First-principles data

| formula | symmetry | theory | result |
|---|---|---|---|
| cadmium metagermanate ilmenite | - | r2SCAN meta-GGA | unit cell volume (hexagonal axes, 30 atoms) 339.6 Å³ |
| Fe5Ru | C2/m | MACE-MPA-0 (machine-learned potential) | unit cell volume (Z = 2) 147.4 Å³ |
| AgCuAl | Ama2 | PET-MAD-S 1.6 (machine-learned potential) | unit cell volume (12 atoms) 171.5 Å³; volume per atom 14.29 Å³ |
| Ni6Ag2CoCu3Sn4 | Cm | PET-OMat-S (machine-learned potential) | unit cell volume (Z = 2) 455.4 Å³; volume per atom 14.23 Å³ |
| TiSnO4 | Cmmm | PET-OMat-S (machine-learned potential) | unit cell volume (12 atoms) 140.0 Å³; volume per atom 11.66 Å³ |
| monoclinic K3Mg2PaS6 | C2/m | r2SCAN meta-GGA | unit cell volume (Z = 2) 577.0 Å³ |
| Y3Pd4As4 | Immm | r2SCAN meta-GGA | unit cell volume (Z = 2) 413.6 Å³ |
| monoclinic LuNbO4 (lutetium niobate) | P2/c | MACE-MPA-0 (machine-learned potential) | unit cell volume (12 atoms) 144.8 Å³ |
| V3C4 | Immm | r2SCAN+D3(BJ)-ATM | unit cell volume (Z = 2) 111.2 Å³; volume per atom 7.944 Å³ |
| MnFe3B4 | C2/m | DFT (PBEsol) | unit cell volume 250.1 Å³; number of formula units Z 4 |
| monoclinic AlB4GaMn4 | C2/m | DFT (PBE) | unit cell volume 184.5 Å³; number of formula units Z 2 |
| trigonal AlIn2N3 | P-3m1 | DFT (PBEsol) | unit cell volume 66.84 Å³; number of formula units Z 1 |
| tetragonal BaTa2O6 (barium metatantalate) | P4/mmm | MACE-MPA-0 (machine-learned potential) | unit cell volume (9 atoms) 131.3 Å³ |
| monoclinic GaIn3O2Y8 | Pm | DFT (PBEsol) | unit cell volume 349.0 Å³; number of formula units Z 1 |
| orthorhombic Ga4Nb3Ti | Pmm2 | vdW-DF3-opt1 | unit cell volume 129.1 Å³; number of atoms in the cell 8 |
| rhombohedral NaNbO6Sr3 | R-3c | r2SCAN meta-GGA | unit cell volume (hexagonal axes) 959.0 Å³; number of atoms in the cell 66 |